Calculations on CdMg7S6Se2 (P3m1) with r2SCAN yield a unit-cell volume of 380.9 Å³ and a number of atoms in the cell of 16.

Calculations on BeHg2PbS4 (P-42m) with MACE-MPA-0 (machine-learned potential) yield a unit-cell volume of 198.6 Å³, a number of formula units Z of 1 and a volume per atom of 24.82 Å³.

Calculations on Ba2Au4GaGe3 (P-4m2) with r2SCAN yield a unit cell volume of 226.9 Å³, a number of atoms in the cell of 10 and a volume per atom of 22.69 Å³.

Calculations on Ca3Cr2Li4N6 (C2/m) with r2SCAN yield a unit cell volume of 345.3 Å³ and a number of atoms in the cell of 30.